Simulation summary

[SevenNet-0 (machine-learned potential)] hexagonal Hf2Ru2AsP in P-6: cell volume V = 285.6 Å³, number of formula units Z = 3
[HSE] CoCuAl2 in Imm2: cell volume V = 97.79 Å³, number of atoms in the cell = 8
[r²SCAN] hexagonal intermetallic Y10NiAl3 in P6_3/mmc: unit cell volume = 769.7 Å³, number of formula units Z = 2, volume per atom = 27.49 Å³
[Stillinger-Weber (force field)] rhombohedral Hg2Zn3SSe4 in R3m: unit cell volume (hexagonal axes) = 727.9 Å³, number of atoms in the cell = 30, volume per atom = 24.26 Å³
[r²SCAN] NbWCo2 in R3m: cell volume V (hexagonal axes) = 819.0 Å³, number of formula units Z = 15
[PET-OMAD-S (machine-learned potential)] tetragonal intermetallic TiPtAl5 in P4/mmm: unit cell volume (Z = 1) = 113.4 Å³
[MACE-MPA-0 (machine-learned potential)] ZrGe3O8 in Cmmm: unit-cell volume (Z = 2) = 254.3 Å³
[r2SCAN+rVV10] tetragonal yttrium palladium phosphide YPd2P2 in I4/mmm: volume of the unit cell = 162.9 Å³, number of atoms in the cell = 10
[r2SCAN+rVV10] cubic OsSeS in P2_13: conventional cell volume = 194.4 Å³, number of atoms in the cell = 12
[GGA-PBE] rhombohedral Zr2Co2AsSb in R3m: unit cell volume (hexagonal axes) = 319.7 Å³, number of atoms in the cell = 18
[r²SCAN] gamma-TiAl in P4/mmm: cell volume = 32.11 Å³, number of atoms in the cell = 2, volume per atom = 16.06 Å³
[DFT-LDA] orthorhombic Mg2CdZnTe3Se in Pmm2: unit cell volume = 238.8 Å³, number of atoms in the cell = 8, volume per atom = 29.85 Å³